DFT (r2SCAN) gives Cs₂K₃NaH₄Cl₂ (C2) a unit cell volume (24 atoms) of 732.4 Å³ and a volume per atom of 30.52 Å³.
r²SCAN+rVV10 gives SrCuSb (P63/mmc) a cell volume (Z = 2) of 154.0 Å³ and a volume per atom of 25.67 Å³.